Computed values

We ran BKS (force field) on stishovite (SiO2) and found that its unit cell volume is 45.75 Å³ and its number of formula units Z is 2.